DFT results

With PBEsol, we obtain for LaCo₄Ga [Cmmm, #65] a volume of the unit cell of 172.0 Å³ and a number of atoms in the cell of 12.

Calculations on MgCdZn₂O₄ [R3m, #160] with PBEsol yield a volume of the unit cell (hexagonal axes) of 307.5 Å³, a number of formula units Z of 3 and a volume per atom of 12.81 Å³.

With HSE06, we obtain for Ba5Ta4O15 [C2/m] a volume of the unit cell of 705.6 Å³, a number of formula units Z of 2 and a volume per atom of 14.70 Å³.

With r2SCAN+D3(BJ), we obtain for MoWS2Se2 [P2/m] a volume of the unit cell of 230.9 Å³, a number of formula units Z of 2 and a volume per atom of 19.25 Å³.

With r2SCAN+rVV10, we obtain for Zn2InGaCl6 [C2/c] a volume of the unit cell (40 atoms) of 990.4 Å³.

With PBEsol, we obtain for TiRu₂In [Fm3̄m, #225] a volume of the unit cell (16 atoms) of 242.4 Å³ and a volume per atom of 15.15 Å³.

With PBEsol, we obtain for HfZr₂GeO₈ [Pmm2, #25] a volume of the unit cell of 129.6 Å³ and a number of atoms in the cell of 12.

With PBE, we obtain for In2GaAlO6 [R3] a volume of the unit cell (hexagonal axes, 30 atoms) of 337.9 Å³ and a volume per atom of 11.26 Å³.

With r2SCAN, we obtain for CuTaS₂ [P6₃mc, #186] a volume of the unit cell of 129.5 Å³ and a number of atoms in the cell of 8.

Calculations on CdCN₂ [R3̄m, #166] with AM05 yield a volume of the unit cell (hexagonal axes, Z = 3) of 104.8 Å³.

With PBEsol, we obtain for Sr₂Hg₄CdTl [R3̄m, #166] a volume of the unit cell (hexagonal axes, Z = 3) of 619.7 Å³.

With r2SCAN, we obtain for Y₂CuAl₃ [P3m1, #156] a volume of the unit cell of 123.8 Å³ and a number of formula units Z of 1.

Calculations on Ba₂SrCdTe₄ [P2/m, #10] with PBEsol yield a volume of the unit cell of 293.0 Å³ and a number of formula units Z of 1.

Calculations on CaBeAs₂ [Fmm2, #42] with r2SCAN yield a volume of the unit cell (32 atoms) of 613.1 Å³.

With r2SCAN, we obtain for WSi₂O₇ [P4bm, #100] a volume of the unit cell (Z = 4) of 600.8 Å³.

With vdW-DF-cx, we obtain for LaAu [Cmcm, #63] a volume of the unit cell (8 atoms) of 213.7 Å³ and a volume per atom of 26.71 Å³.